DFT results

Compound & Space group & System & Functional & Result \\
\hline
Ag$_{2}$Te$_{2}$S (001) & C2/m & outermost layer S, subsurface Ag & r²SCAN+rVV10 & perpendicular relaxation of the outermost sulfur atoms away from the slab's central plane -0.10 Å \\
NbSi (001) & Cmcm & outermost layer a half-occupied layer of NbSi, subsurface NbSi & DFT (r2SCAN) & perpendicular relaxation of the outermost niobium atoms away from the slab's central plane -0.40 Å; perpendicular relaxation of the outermost silicon atoms away from the slab's central plane 0.05 Å \\
Mg2C3 & Pnnm & (001) surface, ending in Mg2C3 over Mg2C3 & DFT (r2SCAN) & perpendicular relaxation of the outermost magnesium atoms away from the slab's central plane -0.16 Å; perpendicular relaxation of the outermost carbon atoms away from the slab's central plane -0.03 Å \\
CdSb$_{2}$ (100) & I4$_{1}$22 & outermost layer a half-occupied layer of Cd, subsurface Sb & r²SCAN+rVV10 & perpendicular relaxation of the outermost cadmium atoms away from the slab's central plane -0.83 Å \\
Ag$_{2}$Ca (011) & Imma & outermost layer CaAg, subsurface Ag & DFT (r2SCAN) & perpendicular relaxation of the outermost silver atoms away from the slab's central plane -0.14 Å; perpendicular relaxation of the outermost calcium atoms away from the slab's central plane -0.09 Å \\
monoclinic FeCaO$_{3}$ (10-1) & - & outermost layer 2 O, subsurface O & DFT (r2SCAN) & perpendicular relaxation of the outermost oxygen atoms away from the slab's central plane -0.18 Å \\
RuCa$_{2}$O$_{4}$ (001) & Pbca & outermost layer O, subsurface Ca & DFT (r2SCAN) & perpendicular relaxation of the outermost oxygen atoms away from the slab's central plane -0.02 Å \\
Ge$_{2}$Te$_{2}$S (010) & Cmc2$_{1}$ & outermost layer Te, subsurface Ge & r²SCAN+rVV10 & perpendicular relaxation of the outermost tellurium atoms away from the slab's central plane -0.09 Å \\
CaFe3O5 & Cmcm & (001) surface, ending in half a plane of Fe over O & r²SCAN+U & perpendicular relaxation of the outermost iron atoms away from the slab's central plane -0.31 Å \\
CdGeAsP (010) & Cc & outermost layer CdAs, subsurface Ge & DFT (r2SCAN) & perpendicular relaxation of the outermost cadmium atoms away from the slab's central plane -0.41 Å; perpendicular relaxation of the outermost arsenic atoms away from the slab's central plane 0.38 Å \\
WPdSrO$_{6}$ (11-20) & P312 & outermost layer O, subsurface O & DFT (r2SCAN) & perpendicular relaxation of the outermost oxygen atoms away from the slab's central plane -0.25 Å \\
AgTlO$_{2}$ (01-12) & R-3m & outermost layer O, subsurface TlAg & DFT (r2SCAN) & perpendicular relaxation of the outermost oxygen atoms away from the slab's central plane -0.04 Å \\